NdSiO [C2/m] by PBEsol (remark: not the ground state) => mean distance between the neodymium site and the 4 closest atoms 2.318 Å
Ag2CdGeSe4 [P-42m] by r2SCAN+rVV10 => shear modulus G 12 GPa, elastic modulus (E) 35 GPa
P<sub>11</sub>I<sub>3</sub> [Cm] by r2SCAN+rVV10 => energy above hull (E<sub>hull</sub>) 62 meV atom⁻¹, cohesive energy 3.06 eV atom⁻¹, mass per unit volume 3.27 g cm⁻³, ΔH<sub>f</sub> (incl. SOC) 0.042 eV atom⁻¹
Ga<sub>2</sub>MgSc<sub>3</sub> [P-3m1] by r2SCAN => ε″ (interband, 0.5 eV) 23, ε″ (interband, 0.75 eV) 20, ε″ (interband, 1 eV) 17, ε″ (interband, 1.25 eV) 22, ε″ (interband, 1.5 eV) 33, ε″ (interband, 2 eV) 25